Calculations on Mo2TeSeS2 in No. 156 with r²SCAN+rVV10 yield an E_hull of 56 meV per atom, a cohesive energy of 4.60 eV per atom, an electronic density of states at the Fermi level N(EF) of 0.07 per eV per atom, a bare Sommerfeld coefficient of 0.96 mJ/(mol K²), a mass per unit volume of 6.27 g/cm³ and a DFT+SOC formation energy of -0.701 eV per atom.
With r2SCAN, we obtain for NbCoGa in No. 194 an E_hull of 124 meV per atom, a cohesive energy of 4.92 eV per atom, an electronic density of states at the Fermi level N(EF) of 0.58 per eV per atom, a bare Sommerfeld coefficient of 4.11 mJ/(mol K²) and a mass per unit volume of 8.63 g/cm³.